DFT results

* LiSn2N3 (Cmc2_1): HSE06 calculated VBM–CBM gap 1.98 eV
* TiMoN2 (P63/mmc), +1.5% shear strain between [1-100] and [0001]: r2SCAN calculated VBM–CBM gap 0.00 eV